Simulation summary

Task: estimate the DFT-r2SCAN result for Cu3VTeS3 (R3m, No. 160).
Answer: r.m.s. amplitude of thermal vibration of Cu along the c-axis at T = 298 K 0.109 Å, rms displacement of Cu perpendicular to c at 298 K 0.112 Å, r.m.s. amplitude of thermal vibration of V along the c-axis at T = 298 K 0.078 Å, rms displacement of V perpendicular to c at 298 K 0.079 Å, r.m.s. amplitude of thermal vibration of Te along the c-axis at T = 298 K 0.086 Å and rms displacement of Te perpendicular to c at 298 K 0.101 Å

Q: What does DFT-r2SCAN give for Ba2LaO3 (Immm)?
A: The rms displacement of Ba along the a axis at 298 K is 0.087 Å, the rms displacement u_rms of Ba along [010] at T = 298 K is 0.082 Å, the r.m.s. amplitude of thermal vibration of Ba along the c-axis at T = 298 K is 0.090 Å, the rms displacement of La along the a axis at 298 K is 0.069 Å, the rms displacement u_rms of La along [010] at T = 298 K is 0.103 Å and the r.m.s. amplitude of thermal vibration of La along the c-axis at T = 298 K is 0.082 Å.

Task: estimate the DFT-r2SCAN result for PbFCl-type lanthanum fluorosulfide.
Answer: r.m.s. amplitude of thermal vibration of La along the c-axis at T = 298 K 0.080 Å, rms displacement of La perpendicular to c at 298 K 0.072 Å, r.m.s. amplitude of thermal vibration of S along the c-axis at T = 298 K 0.085 Å, rms displacement of S perpendicular to c at 298 K 0.083 Å, r.m.s. amplitude of thermal vibration of F along the c-axis at T = 298 K 0.092 Å and rms displacement of F perpendicular to c at 298 K 0.098 Å

Task: estimate the DFT-r2SCAN result for pseudowollastonite-type SrGeO3 (C2/c).
Answer: rms displacement of Sr along the a axis at 298 K 0.090 Å, rms displacement u_rms of Sr along [010] at T = 298 K 0.091 Å, r.m.s. amplitude of thermal vibration of Sr along the c-axis at T = 298 K 0.085 Å, rms displacement of Ge along the a axis at 298 K 0.081 Å, rms displacement u_rms of Ge along [010] at T = 298 K 0.081 Å and r.m.s. amplitude of thermal vibration of Ge along the c-axis at T = 298 K 0.072 Å

Q: What does r²SCAN+rVV10 give for Sr3AlP3 (Pnma, No. 62)?
A: The rms displacement of P along the a axis at 298 K is 0.096 Å, the rms displacement u_rms of P along [010] at T = 298 K is 0.089 Å and the r.m.s. amplitude of thermal vibration of P along the c-axis at T = 298 K is 0.093 Å.

Task: estimate the DFT-r2SCAN result for Li2Ca2Si2O7 (P6122).
Answer: r.m.s. amplitude of thermal vibration of Li along the c-axis at T = 298 K 0.119 Å, rms displacement of Li perpendicular to c at 298 K 0.098 Å, r.m.s. amplitude of thermal vibration of Ca along the c-axis at T = 298 K 0.087 Å, rms displacement of Ca perpendicular to c at 298 K 0.103 Å, r.m.s. amplitude of thermal vibration of Si along the c-axis at T = 298 K 0.064 Å and rms displacement of Si perpendicular to c at 298 K 0.068 Å

Q: What does r²SCAN+rVV10 give for SrBi2O4 (C2/m)?
A: The rms displacement of O along the a axis at 298 K is 0.144 Å, the rms displacement u_rms of O along [010] at T = 298 K is 0.098 Å and the r.m.s. amplitude of thermal vibration of O along the c-axis at T = 298 K is 0.121 Å.

Task: estimate the r²SCAN+U result for NiCo2F6 (P4_2/mnm, No. 136).
Answer: r.m.s. amplitude of thermal vibration of Ni along the c-axis at T = 298 K 0.070 Å, rms displacement of Ni perpendicular to c at 298 K 0.079 Å, r.m.s. amplitude of thermal vibration of Co along the c-axis at T = 298 K 0.070 Å, rms displacement of Co perpendicular to c at 298 K 0.082 Å, r.m.s. amplitude of thermal vibration of F along the c-axis at T = 298 K 0.087 Å and rms displacement of F perpendicular to c at 298 K 0.111 Å

Task: estimate the DFT-r2SCAN result for Na2HfSi2O7 (P-1, No. 2).
Answer: rms displacement of Na along the a axis at 298 K 0.138 Å, rms displacement u_rms of Na along [010] at T = 298 K 0.132 Å, r.m.s. amplitude of thermal vibration of Na along the c-axis at T = 298 K 0.127 Å, rms displacement of Hf along the a axis at 298 K 0.062 Å, rms displacement u_rms of Hf along [010] at T = 298 K 0.065 Å and r.m.s. amplitude of thermal vibration of Hf along the c-axis at T = 298 K 0.065 Å

Q: What does DFT-r2SCAN give for indium antimonate (Cmmm, No. 65)?
A: The rms displacement of O along the a axis at 298 K is 0.077 Å, the rms displacement u_rms of O along [010] at T = 298 K is 0.092 Å and the r.m.s. amplitude of thermal vibration of O along the c-axis at T = 298 K is 0.065 Å.

Q: What does DFT-r2SCAN give for KNd2CuS4 (Cmcm, No. 63)?
A: The rms displacement of K along the a axis at 298 K is 0.124 Å, the rms displacement u_rms of K along [010] at T = 298 K is 0.126 Å, the r.m.s. amplitude of thermal vibration of K along the c-axis at T = 298 K is 0.179 Å, the rms displacement of Nd along the a axis at 298 K is 0.079 Å, the rms displacement u_rms of Nd along [010] at T = 298 K is 0.090 Å and the r.m.s. amplitude of thermal vibration of Nd along the c-axis at T = 298 K is 0.090 Å.

Q: What does r²SCAN+U+rVV10 give for cesium vanadium trichloride (P6_3/mmc, No. 194)?
A: The r.m.s. amplitude of thermal vibration of Cs along the c-axis at T = 298 K is 0.173 Å, the rms displacement of Cs perpendicular to c at 298 K is 0.144 Å, the r.m.s. amplitude of thermal vibration of V along the c-axis at T = 298 K is 0.111 Å, the rms displacement of V perpendicular to c at 298 K is 0.116 Å, the r.m.s. amplitude of thermal vibration of Cl along the c-axis at T = 298 K is 0.131 Å and the rms displacement of Cl perpendicular to c at 298 K is 0.133 Å.

Task: estimate the r²SCAN+rVV10 result for NaCl·2H2O (P2_1/c, No. 14).
Answer: rms displacement of Na along the a axis at 298 K 0.167 Å, rms displacement u_rms of Na along [010] at T = 298 K 0.154 Å, r.m.s. amplitude of thermal vibration of Na along the c-axis at T = 298 K 0.155 Å, rms displacement of O along the a axis at 298 K 0.172 Å, rms displacement u_rms of O along [010] at T = 298 K 0.171 Å and r.m.s. amplitude of thermal vibration of O along the c-axis at T = 298 K 0.174 Å

Q: What does DFT-r2SCAN give for Sc6TaO12 (R-3, No. 148)?
A: The r.m.s. amplitude of thermal vibration of Sc along the c-axis at T = 298 K is 0.075 Å, the rms displacement of Sc perpendicular to c at 298 K is 0.081 Å, the r.m.s. amplitude of thermal vibration of Ta along the c-axis at T = 298 K is 0.066 Å, the rms displacement of Ta perpendicular to c at 298 K is 0.071 Å, the r.m.s. amplitude of thermal vibration of O along the c-axis at T = 298 K is 0.082 Å and the rms displacement of O perpendicular to c at 298 K is 0.089 Å.

Task: estimate the DFT-r2SCAN result for Zn(AsF6)F (Imma, No. 74).
Answer: rms displacement of Zn along the a axis at 298 K 0.087 Å, rms displacement u_rms of Zn along [010] at T = 298 K 0.122 Å, r.m.s. amplitude of thermal vibration of Zn along the c-axis at T = 298 K 0.145 Å, rms displacement of As along the a axis at 298 K 0.114 Å, rms displacement u_rms of As along [010] at T = 298 K 0.123 Å and r.m.s. amplitude of thermal vibration of As along the c-axis at T = 298 K 0.144 Å

Task: estimate the DFT-r2SCAN result for YVS3 (Pnma, No. 62).
Answer: rms displacement of Y along the a axis at 298 K 0.078 Å, rms displacement u_rms of Y along [010] at T = 298 K 0.102 Å, r.m.s. amplitude of thermal vibration of Y along the c-axis at T = 298 K 0.099 Å, rms displacement of V along the a axis at 298 K 0.084 Å, rms displacement u_rms of V along [010] at T = 298 K 0.080 Å and r.m.s. amplitude of thermal vibration of V along the c-axis at T = 298 K 0.084 Å

Task: estimate the r²SCAN+rVV10 result for Ba2ZnSbP (P2_1/m, No. 11).
Answer: rms displacement of Ba along the a axis at 298 K 0.133 Å, rms displacement u_rms of Ba along [010] at T = 298 K 0.105 Å, r.m.s. amplitude of thermal vibration of Ba along the c-axis at T = 298 K 0.111 Å, rms displacement of Zn along the a axis at 298 K 0.113 Å, rms displacement u_rms of Zn along [010] at T = 298 K 0.119 Å and r.m.s. amplitude of thermal vibration of Zn along the c-axis at T = 298 K 0.124 Å

Q: What does DFT-r2SCAN give for Gd3OsO7 (Amm2, No. 38)?
A: The rms displacement of O along the a axis at 298 K is 0.078 Å, the rms displacement u_rms of O along [010] at T = 298 K is 0.097 Å and the r.m.s. amplitude of thermal vibration of O along the c-axis at T = 298 K is 0.116 Å.